Computed values

Q: What does HSE give for monoclinic Ga$_{2}$InAlN$_{2}$As$_{2}$ (space group Pm, no. 6)?
A: The cell volume V is 138.1 Å³ and the number of atoms in the cell is 8.

Task: estimate the GGA-PBEsol result for tetragonal Mn$_{4}$MgSe$_{2}$Te$_{3}$ (space group I$\bar{4}$m2, no. 119).
Answer: cell volume V 565.0 Å³, number of formula units Z 2 and volume per atom 28.25 Å³

Task: estimate the r2SCAN+U result for monoclinic OsPaFeO$_{6}$ (space group C2/c, no. 15).
Answer: cell volume V (36 atoms) 448.2 Å³ and volume per atom 12.45 Å³

Q: What does r2SCAN+U give for tetragonal WF$_{4}$ (tungsten tetrafluoride) (space group I4/mmm, no. 139)?
A: The cell volume V (Z = 4) is 258.8 Å³.